{"formula": "AlMn", "sg": "Pm-3m, cubic", "xc": "SevenNet-l3i5 (machine-learned potential)", "conventional cell volume (Z = 1) [Å³]": 25.61}
{"formula": "BaPtSn", "sg": "P-6m2, hexagonal", "xc": "r2SCAN", "unit cell volume (3 atoms) [Å³]": 90.48}
{"formula": "cubic BaPbO3", "sg": "Pm-3m", "xc": "MACE-MPA-0 (machine-learned potential)", "unit-cell volume [Å³]": 82.39, "number of atoms in the cell": 5, "volume per atom [Å³]": 16.48}
{"formula": "YAuTe2", "sg": "P3m1, trigonal", "xc": "r2SCAN", "cell volume V [Å³]": 123.7, "number of formula units Z": 1, "volume per atom [Å³]": 30.92}
{"formula": "ThCuAsO", "sg": "P4/nmm", "xc": "r2SCAN", "unit cell volume [Å³]": 132.8, "number of formula units Z": 2}
{"formula": "Fe3Pt2Ni3", "sg": "Pmmm, orthorhombic", "xc": "EAM (force field)", "volume of the unit cell (8 atoms) [Å³]": 93.28, "volume per atom [Å³]": 11.66}
{"formula": "Mn4BiSb3", "sg": "Pmm2, orthorhombic", "xc": "r2SCAN", "unit cell volume (8 atoms) [Å³]": 178.3}
{"formula": "Ta2Co2AlAs", "sg": "Pmm2", "xc": "r2SCAN", "unit-cell volume [Å³]": 91.77, "number of formula units Z": 1}
{"formula": "ZnCdAt4", "sg": "P2/m, monoclinic", "xc": "PET-MAD-S 1.6+D3(BJ) (machine-learned potential)", "cell volume V (6 atoms) [Å³]": 212.7}
{"formula": "CaPb2Br6", "sg": "R-3m, rhombohedral", "xc": "LDA", "volume of the conventional unit cell (hexagonal axes, Z = 3) [Å³]": 856.6}
{"formula": "Zr2Ti2Te3Se4S", "sg": "Pm, monoclinic", "xc": "rev-vdW-DF2", "volume of the unit cell [Å³]": 300.1, "number of atoms in the cell": 12, "volume per atom [Å³]": 25.01}
{"formula": "CsLiMnCl4", "sg": "P2_1/m, monoclinic", "xc": "r2SCAN+U+rVV10", "unit cell volume (Z = 2) [Å³]": 382.6}
{"formula": "Cs2KSbF6", "sg": "P4/nmm, tetragonal", "xc": "r2SCAN+rVV10", "unit cell volume [Å³]": 422.6, "number of atoms in the cell": 20, "volume per atom [Å³]": 21.13}
{"formula": "LiZnAlF6", "sg": "P-31c", "xc": "r2SCAN", "unit cell volume (Z = 2) [Å³]": 179.3}
{"formula": "Ti5Mo4", "sg": "P-3m1, trigonal", "xc": "HISS", "unit cell volume (Z = 1) [Å³]": 143.6}
{"formula": "CuMnZrS4", "sg": "Imma", "xc": "r2SCAN", "unit cell volume [Å³]": 538.2, "number of formula units Z": 4, "volume per atom [Å³]": 19.22}
{"formula": "GaAlNAs", "sg": "Pmm2, orthorhombic", "xc": "PBEsol", "unit cell volume [Å³]": 64.12, "number of formula units Z": 1}
{"formula": "PtPd3Fe4", "sg": "I4/mmm", "xc": "PBEsol", "unit cell volume [Å³]": 211.6, "number of formula units Z": 2, "volume per atom [Å³]": 13.23}
{"formula": "Ni7Zn", "sg": "Fm-3m", "xc": "r2SCAN", "cell volume V [Å³]": 343.0, "number of atoms in the cell": 32}
{"formula": "body-centered cubic Na", "xc": "HSE06+D3", "cell volume V [Å³]": 66.52, "number of atoms in the cell": 2}
{"formula": "Ta2MoCo", "sg": "P4/mmm", "xc": "PBEsol", "cell volume (4 atoms) [Å³]": 60.45, "volume per atom [Å³]": 15.11}
{"formula": "K2Te", "sg": "P4/nmm", "xc": "SevenNet-l3i5 (machine-learned potential)", "cell volume [Å³]": 253.6, "number of formula units Z": 2}
{"formula": "AgCu2SnSe4", "sg": "I-42m, tetragonal", "xc": "r2SCAN", "unit cell volume (Z = 2) [Å³]": 382.2}
{"formula": "Na3La3PaS8", "sg": "R-3m, rhombohedral", "xc": "r2SCAN+rVV10", "unit cell volume (hexagonal axes, 45 atoms) [Å³]": 1191, "volume per atom [Å³]": 26.46}